DFT results

Within GGA-PBEsol, BaZrN<sub>2</sub> in P4/nmm, tetragonal is found to have a conventional cell volume of 142.9 Å³ and a number of atoms in the cell of 8.

As<sub>2</sub>Te<sub>2</sub>Se in R-3m, rhombohedral was studied in r²SCAN+rVV10, where its unit-cell volume (hexagonal axes) equals 401.1 Å³, its number of atoms in the cell equals 15 and its volume per atom equals 26.74 Å³.

Within r²SCAN, hexagonal Li<sub>3</sub>Sb in P6<sub>3</sub>/mmc, hexagonal is found to have a unit cell volume of 157.9 Å³, a number of atoms in the cell of 8 and a volume per atom of 19.74 Å³.

Pb2FeBiO6 in Fm-3m was studied in MACE-MPA-0 (machine-learned potential) (remark: not the ground state), where its unit-cell volume (40 atoms) equals 564.4 Å³.

CuAgB<sub>2</sub>H<sub>8</sub> in P3m1, trigonal was studied in PET-MAD-S 1.6 (machine-learned potential), where its unit-cell volume (12 atoms) equals 112.7 Å³.

Within SevenNet-l3i5 (machine-learned potential), TiWO<sub>5</sub> in Cc, monoclinic is found to have a unit cell volume (28 atoms) of 332.5 Å³.

Within r²SCAN, SmAg2Ge2 in I4/mmm, tetragonal is found to have a volume of the conventional unit cell of 206.1 Å³ and a number of formula units Z of 2.

In2Al2AsSb3 in Pmm2 was studied in GGA-PBEsol, where its volume of the conventional unit cell equals 241.0 Å³, its number of formula units Z equals 1 and its volume per atom equals 30.13 Å³.

Within r²SCAN, Be<sub>3</sub>Al<sub>2</sub>SiS<sub>8</sub> in P-4, tetragonal is found to have a unit cell volume of 252.6 Å³ and a number of formula units Z of 1.

K2SF6 in Fm-3m was studied in r²SCAN, where its volume of the unit cell (Z = 4) equals 540.9 Å³ and its volume per atom equals 15.03 Å³.

Within GGA-PBEsol, In6AsP2Sb3 in C2/m is found to have a cell volume V of 580.3 Å³ and a number of atoms in the cell of 24.

Within r²SCAN+U+rVV10, CuReO<sub>4</sub> in P2/c, monoclinic is found to have a unit-cell volume (Z = 2) of 131.8 Å³.

Rb3AgI2 in Immm was studied in LDA, where its volume of the unit cell (12 atoms) equals 527.6 Å³.

SmAu4Si2 in Cmmm, orthorhombic was studied in r²SCAN, where its conventional cell volume equals 258.4 Å³ and its number of atoms in the cell equals 14.

Rb<sub>2</sub>TeO<sub>3</sub> in C2/m, monoclinic was studied in r²SCAN+rVV10, where its unit-cell volume (24 atoms) equals 543.6 Å³.

Within LDA, Co in Cmcm, orthorhombic is found to have a unit cell volume of 41.65 Å³ and a number of atoms in the cell of 4.